ordered In$_{0.4}$Ga$_{0.4}$Al$_{0.2}$N (R3m) was studied in DFT (PBEsol), where its cell volume V (hexagonal axes) equals 383.5 Å³ and its number of atoms in the cell equals 30. zincblende aluminum monophosphide (F$\bar{4}$3m) was studied in SevenNet-0 (machine-learned potential), where its cell volume (Z = 4) equals 166.7 Å³ and its volume per atom equals 20.84 Å³. ZrS$_{2}$ (zirconium disulphide) (Fm$\bar{3}$m) was studied in DFT (r2SCAN), where its cell volume V equals 244.8 Å³, its number of atoms in the cell equals 12 and its volume per atom equals 20.40 Å³. Ge4SSe3 (Pm) was studied in rev-vdW-DF2, where its unit cell volume (8 atoms) equals 182.6 Å³. CaCoGe$_{2}$O$_{6}$ (C2/c) was studied in r²SCAN+U, where its volume of the conventional unit cell equals 478.8 Å³ and its number of formula units Z equals 4. WNbC$_{2}$ (Pmm2) was studied in PET-MAD-S 1.6 (machine-learned potential), where its unit-cell volume (Z = 1) equals 44.43 Å³. Within DFT (r2SCAN), Hf$_{7}$Rh$_{2}$B$_{11}$ (Cmcm) is found to have a unit cell volume (80 atoms) of 887.2 Å³. PdCo$_{2}$Si$_{6}$ (P$\bar{3}$m1) was studied in CHGNet 0.3.0 (machine-learned potential), where its unit cell volume equals 124.1 Å³ and its number of atoms in the cell equals 9. Ti3Ga5 (Pmmm) was studied in hybrid DFT (HSE06), where its unit cell volume (Z = 1) equals 124.1 Å³. SrGdMnFeO$_{6}$ (P2$_{1}$) was studied in r²SCAN+U, where its unit-cell volume equals 226.8 Å³ and its number of formula units Z equals 2. Within hybrid DFT (HSE06), Ag$_{2}$CuPSe$_{4}$ (I$\bar{4}$) is found to have a conventional cell volume (16 atoms) of 377.7 Å³. Within RPBE, InB2Sb2As (Imm2) is found to have a unit cell volume of 268.6 Å³ and a number of atoms in the cell of 12.